With r²SCAN, we obtain for Fe$_{7}$GaTe$_{8}$ (C2) a mean atomic volume of 26.9 Å^3/atom. With r²SCAN, we obtain for CdHg$_{4}$Se$_{2}$Te$_{3}$ (C2/m) (P = 6 GPa) a mean atomic volume of 24.4 Å^3/atom. Calculations on Cs2Ag3CeF12 (C2) with r²SCAN yield a mean atomic volume of 20.5 Å^3/atom. With r2SCAN+rVV10, we obtain for Cs$_{3}$K$_{3}$HgCl$_{8}$ (R$\bar{3}$m) a mean atomic volume of 36.2 Å^3/atom. Calculations on Y3Pt2AuIn3 (P-62m) with PBEsol+U yield a mean atomic volume of 21.4 Å^3/atom.